First-principles data

Q: What does r2SCAN give for cubic ordered Cd<sub>0.125</sub>Zn<sub>0.875</sub>Se [F-43m]?
A: The 4d orbital population per Cd atom (occupied states) is 10, the VBM-referenced center of mass of the occupied Cd 4d partial DOS is -7.92 eV, the 3d orbital population per Zn atom (occupied states) is 10, the VBM-referenced center of mass of the occupied Zn 3d partial DOS is -6.40 eV, the 4p orbital population per Se atom (occupied states) is 5.2 and the VBM-referenced center of mass of the occupied Se 4p partial DOS is -2.42 eV.

Q: What does r2SCAN give for Ag7In2Ga2 [C2/m]?
A: The 4d orbital population per Ag atom (occupied states) is 9.8, the occupied Ag 4d band centre relative to E<sub>F</sub> is -5.17 eV, the 5s orbital population per In atom (occupied states) is 1.3, the occupied In 5s band centre relative to E<sub>F</sub> is -5.60 eV, the 5p orbital population per In atom (occupied states) is 2.3 and the occupied In 5p band centre relative to E<sub>F</sub> is -3.31 eV.

Q: What does r2SCAN+rVV10 give for orthorhombic SrLa<sub>2</sub>Se<sub>4</sub> [Cmcm]?
A: The 5d orbital population per La atom (occupied states) is 1.8, the 4f orbital population per La atom (occupied states) is 0.2, the VBM-referenced center of mass of the occupied La 4f partial DOS is -0.94 eV, the 4p orbital population per Se atom (occupied states) is 4.9 and the VBM-referenced center of mass of the occupied Se 4p partial DOS is -1.41 eV.

Task: estimate the r2SCAN result for Cu7Ag [Fm-3m].
Answer: 3d orbital population per Cu atom (occupied states) 9.8, occupied Cu 3d band centre relative to E<sub>F</sub> -2.88 eV, 4d orbital population per Ag atom (occupied states) 9.8 and occupied Ag 4d band centre relative to E<sub>F</sub> -5.66 eV

Q: What does r2SCAN+rVV10 give for Y2PtTe [R-3m]?
A: The 4d orbital population per Y atom (occupied states) is 2.0, the occupied Y 4d band centre relative to E<sub>F</sub> is -2.90 eV, the 5d orbital population per Pt atom (occupied states) is 9.0, the occupied Pt 5d band centre relative to E<sub>F</sub> is -3.71 eV, the 5s orbital population per Te atom (occupied states) is 1.7 and the occupied Te 5s band centre relative to E<sub>F</sub> is -11.90 eV.

Task: estimate the r2SCAN result for rhombohedral Ca<sub>2</sub>Ag<sub>12</sub>Al<sub>5</sub> [R-3m].
Answer: 4d orbital population per Ag atom (occupied states) 9.8, occupied Ag 4d band centre relative to E<sub>F</sub> -5.24 eV, 3p orbital population per Al atom (occupied states) 2.7 and occupied Al 3p band centre relative to E<sub>F</sub> -3.44 eV

Q: What does r2SCAN give for monoclinic Ca<sub>2</sub>InAlF<sub>8</sub> [P2/m]?
A: The 5s orbital population per In atom (occupied states) is 1.8, the VBM-referenced center of mass of the occupied In 5s partial DOS is -1.61 eV, the 5p orbital population per In atom (occupied states) is 0.5, the VBM-referenced center of mass of the occupied In 5p partial DOS is -5.24 eV, the 3p orbital population per Al atom (occupied states) is 0.5 and the VBM-referenced center of mass of the occupied Al 3p partial DOS is -6.73 eV.

Task: estimate the r2SCAN+rVV10 result for triclinic C<sub>12</sub>H<sub>8</sub>CoN<sub>8</sub> [P-1].
Answer: 3d orbital population per Co atom (occupied states) 7.3, VBM-referenced center of mass of the occupied Co 3d partial DOS -1.99 eV, 2p orbital population per C atom (occupied states) 2.6, VBM-referenced center of mass of the occupied C 2p partial DOS -5.88 eV, 2p orbital population per N atom (occupied states) 3.3 and VBM-referenced center of mass of the occupied N 2p partial DOS -5.37 eV

Task: estimate the r2SCAN result for tetragonal La<sub>6</sub>CoIrIn<sub>2</sub> [I4/mmm].
Answer: 5d orbital population per La atom (occupied states) 2.1, occupied La 5d band centre relative to E<sub>F</sub> -1.83 eV, 4f orbital population per La atom (occupied states) 0.2, occupied La 4f band centre relative to E<sub>F</sub> -1.61 eV, 3d orbital population per Co atom (occupied states) 7.9 and occupied Co 3d band centre relative to E<sub>F</sub> -2.26 eV

Task: estimate the r2SCAN result for Rh3PtSn4 [Pm].
Answer: 4d orbital population per Rh atom (occupied states) 8.5, occupied Rh 4d band centre relative to E<sub>F</sub> -2.43 eV, 5d orbital population per Pt atom (occupied states) 9.0, occupied Pt 5d band centre relative to E<sub>F</sub> -3.66 eV, 5s orbital population per Sn atom (occupied states) 1.4 and occupied Sn 5s band centre relative to E<sub>F</sub> -7.67 eV

Q: What does r2SCAN give for trigonal PbPtPuO<sub>6</sub> [P-31c]?
A: The 6s orbital population per Pb atom (occupied states) is 1.8, the VBM-referenced center of mass of the occupied Pb 6s partial DOS is -6.01 eV, the 6p orbital population per Pb atom (occupied states) is 0.8, the VBM-referenced center of mass of the occupied Pb 6p partial DOS is -4.24 eV, the 5d orbital population per Pt atom (occupied states) is 7.6 and the VBM-referenced center of mass of the occupied Pt 5d partial DOS is -4.57 eV.

Q: What does r2SCAN give for Y6MgZn [I4/mmm]?
A: The 4d orbital population per Y atom (occupied states) is 2.2, the occupied Y 4d band centre relative to E<sub>F</sub> is -0.97 eV, the 3d orbital population per Zn atom (occupied states) is 10 and the occupied Zn 3d band centre relative to E<sub>F</sub> is -6.95 eV.

Q: What does r2SCAN+rVV10 give for C16H15ClN2OS [P-1]?
A: The 2p orbital population per N atom (occupied states) is 3.6, the VBM-referenced center of mass of the occupied N 2p partial DOS is -6.13 eV, the 3p orbital population per S atom (occupied states) is 4.4, the VBM-referenced center of mass of the occupied S 3p partial DOS is -1.19 eV, the 3p orbital population per Cl atom (occupied states) is 5.1 and the VBM-referenced center of mass of the occupied Cl 3p partial DOS is -3.41 eV.

Q: What does r2SCAN give for monoclinic Sr<sub>2</sub>BiPoO<sub>6</sub> [P2<sub>1</sub>/c]?
A: The 2p orbital population per O atom (occupied states) is 5.1 and the occupied O 2p band centre relative to E<sub>F</sub> is -3.02 eV.

Task: estimate the r2SCAN result for LaGaGe2 [P4/mmm].
Answer: 5d orbital population per La atom (occupied states) 2.5, occupied La 5d band centre relative to E<sub>F</sub> -3.04 eV, 4f orbital population per La atom (occupied states) 0.2, occupied La 4f band centre relative to E<sub>F</sub> -1.42 eV, 4s orbital population per Ga atom (occupied states) 1.3 and occupied Ga 4s band centre relative to E<sub>F</sub> -5.49 eV

Task: estimate the r2SCAN result for tetragonal Zr<sub>4</sub>NbRh<sub>3</sub> [P4/mmm].
Answer: 4d orbital population per Zr atom (occupied states) 2.9, occupied Zr 4d band centre relative to E<sub>F</sub> -2.51 eV, 4d orbital population per Nb atom (occupied states) 4.4, occupied Nb 4d band centre relative to E<sub>F</sub> -1.46 eV, 4d orbital population per Rh atom (occupied states) 8.3 and occupied Rh 4d band centre relative to E<sub>F</sub> -3.17 eV

Task: estimate the r2SCAN+U result for triclinic CoBO<sub>3</sub> [P-1].
Answer: 3d orbital population per Co atom (occupied states) 6.8, VBM-referenced center of mass of the occupied Co 3d partial DOS -4.24 eV, 2p orbital population per B atom (occupied states) 1.0, VBM-referenced center of mass of the occupied B 2p partial DOS -4.67 eV, 2p orbital population per O atom (occupied states) 5.0 and VBM-referenced center of mass of the occupied O 2p partial DOS -3.09 eV

Q: What does r2SCAN give for trigonal Ba<sub>2</sub>(BO<sub>3</sub>)Br [P-3m1]?
A: The 5p orbital population per Ba atom (occupied states) is 5.9, the VBM-referenced center of mass of the occupied Ba 5p partial DOS is -11.18 eV, the 2p orbital population per B atom (occupied states) is 1.0, the VBM-referenced center of mass of the occupied B 2p partial DOS is -3.89 eV, the 2p orbital population per O atom (occupied states) is 5.2 and the VBM-referenced center of mass of the occupied O 2p partial DOS is -2.28 eV.

Task: estimate the r2SCAN result for tetragonal Ca<sub>2</sub>NiRuGe<sub>2</sub> [P-4m2].
Answer: 3d orbital population per Ni atom (occupied states) 8.9, occupied Ni 3d band centre relative to E<sub>F</sub> -2.20 eV, 4d orbital population per Ru atom (occupied states) 7.6, occupied Ru 4d band centre relative to E<sub>F</sub> -2.60 eV, 4s orbital population per Ge atom (occupied states) 1.5 and occupied Ge 4s band centre relative to E<sub>F</sub> -9.17 eV

Q: What does r2SCAN give for triclinic Li<sub>10</sub>ZnP<sub>4</sub>S<sub>16</sub> [P1]?
A: The 3d orbital population per Zn atom (occupied states) is 10, the VBM-referenced center of mass of the occupied Zn 3d partial DOS is -6.15 eV, the 3p orbital population per P atom (occupied states) is 2.8, the 3p orbital population per S atom (occupied states) is 4.8 and the VBM-referenced center of mass of the occupied S 3p partial DOS is -1.98 eV.

Q: What does r2SCAN give for monoclinic Ba<sub>8</sub>NiAgAu<sub>2</sub> [P2/m]?
A: The 5p orbital population per Ba atom (occupied states) is 6.0, the occupied Ba 5p band centre relative to E<sub>F</sub> is -14.57 eV, the 3d orbital population per Ni atom (occupied states) is 9.2, the occupied Ni 3d band centre relative to E<sub>F</sub> is -1.46 eV, the 4d orbital population per Ag atom (occupied states) is 9.9 and the occupied Ag 4d band centre relative to E<sub>F</sub> is -5.23 eV.

Q: What does r2SCAN+rVV10 give for tetragonal Cs<sub>2</sub>Cd<sub>2</sub>AsP [P4mm]?
A: The 4p orbital population per As atom (occupied states) is 4.7, the VBM-referenced center of mass of the occupied As 4p partial DOS is -1.82 eV, the 3p orbital population per P atom (occupied states) is 4.7 and the VBM-referenced center of mass of the occupied P 3p partial DOS is -1.89 eV.

Task: estimate the r2SCAN result for orthorhombic Ni<sub>2</sub>Pd<sub>3</sub>Cu<sub>3</sub> [Immm].
Answer: 3d orbital population per Ni atom (occupied states) 8.8, occupied Ni 3d band centre relative to E<sub>F</sub> -1.92 eV, 4d orbital population per Pd atom (occupied states) 9.4, occupied Pd 4d band centre relative to E<sub>F</sub> -2.99 eV, 3d orbital population per Cu atom (occupied states) 9.8 and occupied Cu 3d band centre relative to E<sub>F</sub> -2.44 eV

Q: What does r2SCAN+U give for monoclinic CaBiFeO<sub>5</sub> [P2<sub>1</sub>/c]?
A: The 6s orbital population per Bi atom (occupied states) is 1.0, the VBM-referenced center of mass of the occupied Bi 6s partial DOS is -9.04 eV, the 6p orbital population per Bi atom (occupied states) is 1.1, the VBM-referenced center of mass of the occupied Bi 6p partial DOS is -4.12 eV, the 3d orbital population per Fe atom (occupied states) is 5.7 and the VBM-referenced center of mass of the occupied Fe 3d partial DOS is -5.36 eV.

Q: What does r2SCAN give for orthorhombic FeNi<sub>5</sub>Pt<sub>2</sub> [Pbam]?
A: The 3d orbital population per Fe atom (occupied states) is 6.5, the occupied Fe 3d band centre relative to E<sub>F</sub> is -3.71 eV, the 3d orbital population per Ni atom (occupied states) is 8.8, the occupied Ni 3d band centre relative to E<sub>F</sub> is -2.16 eV, the 5d orbital population per Pt atom (occupied states) is 9.1 and the occupied Pt 5d band centre relative to E<sub>F</sub> is -4.01 eV.

Task: estimate the r2SCAN result for Y3Ge3Si2 [P-62m].
Answer: 4d orbital population per Y atom (occupied states) 2.2, occupied Y 4d band centre relative to E<sub>F</sub> -2.92 eV, 4s orbital population per Ge atom (occupied states) 1.4, occupied Ge 4s band centre relative to E<sub>F</sub> -8.87 eV, 4p orbital population per Ge atom (occupied states) 2.8 and occupied Ge 4p band centre relative to E<sub>F</sub> -3.52 eV

Q: What does r2SCAN give for tetragonal BaPdAgSn<sub>2</sub> [I-4m2]?
A: The 5p orbital population per Ba atom (occupied states) is 6.0, the occupied Ba 5p band centre relative to E<sub>F</sub> is -13.56 eV, the 4d orbital population per Pd atom (occupied states) is 9.4, the occupied Pd 4d band centre relative to E<sub>F</sub> is -2.78 eV, the 4d orbital population per Ag atom (occupied states) is 9.8 and the occupied Ag 4d band centre relative to E<sub>F</sub> is -5.15 eV.

Q: What does r2SCAN+U give for tetragonal CaSmCuO<sub>3</sub>Cl [P4/nmm]?
A: The 3p orbital population per Cl atom (occupied states) is 5.7 and the VBM-referenced center of mass of the occupied Cl 3p partial DOS is -3.03 eV.

Task: estimate the r2SCAN result for tetragonal Y<sub>2</sub>Cu<sub>3</sub>AlGe<sub>4</sub> [P-4m2].
Answer: 4s orbital population per Ge atom (occupied states) 1.4, occupied Ge 4s band centre relative to E<sub>F</sub> -9.40 eV, 4p orbital population per Ge atom (occupied states) 3.2 and occupied Ge 4p band centre relative to E<sub>F</sub> -3.90 eV

Task: estimate the r2SCAN+rVV10 result for TaTe2 [R3m].
Answer: 5d orbital population per Ta atom (occupied states) 4.0, VBM-referenced center of mass of the occupied Ta 5d partial DOS -2.31 eV, 5s orbital population per Te atom (occupied states) 1.8, VBM-referenced center of mass of the occupied Te 5s partial DOS -11.12 eV, 5p orbital population per Te atom (occupied states) 4.2 and VBM-referenced center of mass of the occupied Te 5p partial DOS -2.77 eV

Task: estimate the r2SCAN result for tetragonal V<sub>2</sub>WMn<sub>3</sub> [P4/mmm].
Answer: 3d orbital population per V atom (occupied states) 3.9, occupied V 3d band centre relative to E<sub>F</sub> -2.07 eV, 5d orbital population per W atom (occupied states) 5.1, occupied W 5d band centre relative to E<sub>F</sub> -2.79 eV, 3d orbital population per Mn atom (occupied states) 5.8 and occupied Mn 3d band centre relative to E<sub>F</sub> -2.47 eV

Q: What does r2SCAN give for elpasolite Cs2NaLaF6?
A: The 5p orbital population per Cs atom (occupied states) is 5.9, the VBM-referenced center of mass of the occupied Cs 5p partial DOS is -4.62 eV, the 5d orbital population per La atom (occupied states) is 1.0, the VBM-referenced center of mass of the occupied La 5d partial DOS is -1.34 eV, the 4f orbital population per La atom (occupied states) is 0.2 and the VBM-referenced center of mass of the occupied La 4f partial DOS is -0.48 eV.